Calculations on the yttrium iridium phosphide YIr2P (Pnma) with DFT (r2SCAN) yield a volume of the conventional unit cell (16 atoms) of 261.6 Å³.
With DFT (r2SCAN), we obtain for the strontium ruthenium zinc nitride Sr2RuZnN (P4/mmm) a volume of the conventional unit cell (5 atoms) of 109.9 Å³.
With PET-OMat-S (machine-learned potential), we obtain for intermetallic InPt (Pm-3m) a conventional cell volume of 36.55 Å³ and a number of formula units Z of 1.
With SevenNet-l3i5 (machine-learned potential), we obtain for the lithium cadmium lead oxide Li2CdPbO4 (Cmmm) a unit cell volume (Z = 2) of 190.3 Å³ and a volume per atom of 11.89 Å³.
Calculations on TaMo2 (I4/mmm) with EAM (force field) yield a volume of the conventional unit cell of 97.78 Å³ and a number of formula units Z of 2.
Calculations on the zirconium sulfide ZrS2 (P21/m) with SCAN yield a unit cell volume of 122.7 Å³ and a number of formula units Z of 2.
With DFT (r2SCAN), we obtain for Cd4 S1 Se1 Te2 (Amm2) a unit-cell volume of 495.7 Å³ and a number of formula units Z of 2.
Calculations on olivine-type LiLuSiO4 with hybrid DFT (HSE06) yield a cell volume (28 atoms) of 326.2 Å³.
Calculations on NaB5C (P4/nmm) with DFT-PBE yield a unit cell volume (Z = 2) of 134.8 Å³.
Calculations on K2MgNp3O12 (P-1) with r²SCAN+U yield a volume of the conventional unit cell (Z = 1) of 317.3 Å³.
With r²SCAN+rVV10, we obtain for P2 Pb1 S6 (R3) a unit cell volume (hexagonal axes, 27 atoms) of 628.0 Å³.
Calculations on intermetallic MnFeNi6 (P4/mmm) with DFT (LDA) yield a volume of the conventional unit cell (8 atoms) of 82.66 Å³.
With r²SCAN+U, we obtain for TlCr(SO4)2 (C2/m) a unit cell volume of 340.1 Å³, a number of formula units Z of 2 and a volume per atom of 14.17 Å³.
Calculations on alpha-Ga2O3 with DFT (LDA) yield a conventional cell volume (hexagonal axes, Z = 6) of 290.8 Å³ and a volume per atom of 9.694 Å³.
Calculations on double perovskite Ba2NiWO6 with HSEsol yield a cell volume (40 atoms) of 508.8 Å³.
With MACE-MPA-0 (machine-learned potential), we obtain for rock-salt MnTe (remark: not the ground state) a cell volume V (8 atoms) of 193.9 Å³.
Calculations on As1 Ga1 In1 Sb1 (Pmm2) with DFT-PBE yield a conventional cell volume of 238.5 Å³, a number of formula units Z of 2 and a volume per atom of 29.81 Å³.
Calculations on the lithium gallium oxide LiGaO2 (Fd-3m) with DFT (r2SCAN) yield a unit cell volume of 560.0 Å³ and a number of atoms in the cell of 64.
With DFT-PBE, we obtain for fluorite MgF2 (Fm-3m) a volume of the unit cell of 124.6 Å³ and a number of atoms in the cell of 12.
Calculations on the barium copper phosphide BaCu2P2 (I4/mmm) with DFT (r2SCAN) yield a unit cell volume (10 atoms) of 192.4 Å³.
With hybrid DFT (HSE06), we obtain for HP3-SiS2 a volume of the unit cell of 271.0 Å³, a number of formula units Z of 4 and a volume per atom of 22.58 Å³.
Calculations on the magnesium gold nitride MgAuN (F-43m) with DFT-PBEsol yield a volume of the conventional unit cell (Z = 4) of 166.7 Å³ and a volume per atom of 13.89 Å³.
With DFT (r2SCAN), we obtain for intermetallic EuCdSn (P63mc) a volume of the conventional unit cell of 166.0 Å³, a number of formula units Z of 2 and a volume per atom of 27.66 Å³.
With TPSS, we obtain for Al1 B2 N2 P1 (P3m1) a unit cell volume of 57.09 Å³ and a number of formula units Z of 1.